{"formula": "La2Al", "sg": "Pnma", "xc": "DFT (r2SCAN)", "bulk resistivity times mean free path along the axis where the product is largest [×10⁻¹⁶ Ω m²]": 44.6}